formula	space group	case	functional	remark	result
rhombohedral MgZnSeS	R3m	selenium monovacancy (V(Se))	HSE06	-	transition level above valence band (+2/0) 1.76 eV; transition level below conduction band (+2/0) 1.26 eV; transition level above valence band (0/-1) 2.86 eV; transition level below conduction band (0/-1) 0.16 eV; transition level above valence band (-1/-2) 2.93 eV; transition level below conduction band (-1/-2) 0.10 eV
CuHg2AlS4	I-4	Al on Cu's site	HSE06	further charges may be stable	transition level above valence band (+2/+1) 1.30 eV; transition level below conduction band (+2/+1) 0.03 eV; transition level above valence band (+1/0) 1.33 eV; transition level below conduction band (+1/0) 0.00 eV
orthorhombic Ba3ThSe5S2	Imm2	substitutional chlorine on the sulfur site (Cl(S))	HSE06	-	transition level above valence band (+1/-1) 0.99 eV; transition level below conduction band (+1/-1) 1.49 eV
monoclinic rhodium tin sulfide RhSnS	P21/c	substitutional phosphorus on the sulfur site (P(S))	HSE06	-	transition level above valence band (0/-1) 0.00 eV; transition level below conduction band (0/-1) 0.55 eV
tetragonal germanium dioxide	-	nitrogen-nitrogen pair (N(O)–N(O))	HSE06	the host may rearrange around N_O–N_O(+4)	transition level above valence band (+4/+3) 0.71 eV; transition level below conduction band (+4/+3) 3.03 eV
tetragonal Mg5SeS4	I4/mmm	substitutional fluorine on the sulfur site (F(S)), crystallographic site 4e, x/a = 0, y/b = 0, z/c = 0.1	r²SCAN with HSE06 band edges	-	transition level above valence band (+1/0) 3.42 eV; transition level below conduction band (+1/0) 0.10 eV
m-hafnium oxide	-	lithium-lutetium pair (Li(i)–Lu(Hf))	PBE0	-	transition level above valence band (+1/0) 0.64 eV
HfS3	P21/m	interstitial H	HSE06	-	transition level above valence band (+1/-1) 1.12 eV; transition level below conduction band (+1/-1) 0.85 eV
GeSiS4	I-4	S on Ge's site	r²SCAN with HSE06 band edges	-	transition level above valence band (+2/+1) 0.53 eV; transition level below conduction band (+2/+1) 3.05 eV; transition level above valence band (+1/0) 1.21 eV; transition level below conduction band (+1/0) 2.37 eV; transition level above valence band (0/-1) 2.21 eV; transition level below conduction band (0/-1) 1.37 eV
tetragonal lithium scandate	I41/amd	scandium-on-lithium antisite (Sc(Li))	HSE06	further charges may be stable	transition level above valence band (+2/+1) 5.01 eV; transition level below conduction band (+2/+1) 0.74 eV; transition level above valence band (+1/0) 5.43 eV; transition level below conduction band (+1/0) 0.33 eV; transition level above valence band (0/-1) 5.73 eV; transition level below conduction band (0/-1) 0.02 eV
monoclinic yttrium scandium selenide YScSe3	C2/m	hydrogen interstitial (H(i))	HSE06	-	transition level above valence band (+1/-1) 1.30 eV; transition level below conduction band (+1/-1) 0.14 eV
monoclinic RuAsSe	P21	arsenic monovacancy (V(As)), at (0.35, 0.63, 0.38), Wyckoff 2a	HSE06	-	transition level above valence band (0/-1) 0.95 eV; transition level below conduction band (0/-1) 0.74 eV
monoclinic Cu2SiSe3	Cc	substitutional promethium on the copper site (Pm(Cu)), at (0, 0.09, 0), Wyckoff 4a	HSE06	further charges may be stable; 4f levels left out	transition level above valence band (+2/0) 0.85 eV; transition level below conduction band (+2/0) 0.55 eV
rhombohedral CuGeAsS	R3m	germanium-on-copper antisite (Ge(Cu))	r²SCAN with HSE06 band edges	further charges may be stable	transition level above valence band (+1/0) 0.37 eV; transition level below conduction band (+1/0) 0.02 eV
amorphous Hf2Si2O5N2	-	Zn on Si's site, mean over sites	r2SCAN	the same calculation in HSE06 failed its lab check in oxides; a learned potential made the glass	transition level above valence band (0/-1) 0.58 eV; transition level above valence band (-1/-2) 0.85 eV; transition level above valence band (0/-2) 0.71 eV
trigonal magnesium indium selenide Mg2In2Se5	P-3m1	indium monovacancy (V(In))	r²SCAN+rVV10 with HSE06 band edges	further charges may be stable	transition level above valence band (+1/-1) 0.52 eV; transition level below conduction band (+1/-1) 0.92 eV; transition level above valence band (-1/-3) 1.17 eV; transition level below conduction band (-1/-3) 0.28 eV